First-principles data

Formula; Symmetry; Functional; Result
BaZnGeS4; P21/m; PET-OMAD-S (machine-learned potential); "unit cell volume (14 atoms) 335.2 Å³; volume per atom 23.94 Å³"
CaHfAu2; P4/mmm; PET-OMat-S (machine-learned potential); "unit cell volume 88.28 Å³; number of atoms in the cell 4"
TiIr; P4/mmm; DFT-PBEsol; "unit cell volume 29.19 Å³; number of formula units Z 1"
BaPdGe3; I4mm; DFT-r2SCAN; unit cell volume (10 atoms) 218.0 Å³
LuHf2In5; Cmmm; HSE12+SOC; unit cell volume (Z = 2) 361.0 Å³
HfAgZn2; Fm-3m; DFT-HSE06; "unit cell volume 267.9 Å³; number of atoms in the cell 16"
ordered W0.5Mo1.5N; Imm2; PET-OMAD-S (machine-learned potential); unit cell volume (12 atoms) 142.8 Å³
Nb5Mo4Zn; P4/mmm; DFT-r2SCAN; "unit cell volume (Z = 1) 165.6 Å³; volume per atom 16.56 Å³"
NaAlSiO4; P6_3; SevenNet-l3i5 (machine-learned potential); "unit cell volume 201.8 Å³; number of formula units Z 2; volume per atom 14.42 Å³"
Sr(HF2)F; P4/nmm; DFT-PBE; "unit cell volume (10 atoms) 142.2 Å³; volume per atom 14.22 Å³"
CuGa5Ti2O12; Pbam; DFT-r2SCAN; "unit cell volume 438.4 Å³; number of formula units Z 2"
C16H18O2; P2_1/c; r2SCAN+rVV10; "unit cell volume 611.3 Å³; number of formula units Z 2; volume per atom 8.490 Å³"
PbTiO3; I4/mcm; PET-OMAD-S (machine-learned potential); "unit cell volume 240.9 Å³; number of atoms in the cell 20"
RbSr2US5; Immm; r2SCAN+rVV10; "unit cell volume 532.4 Å³; number of formula units Z 2; volume per atom 29.58 Å³"
LaScO3; R3c; DFT-PBEsol; "unit cell volume (hexagonal axes) 395.8 Å³; number of formula units Z 6; volume per atom 13.19 Å³"
Al3InP2O10; P1; SevenNet-l3i5+D3(BJ) (machine-learned potential); "unit cell volume 166.9 Å³; number of formula units Z 1"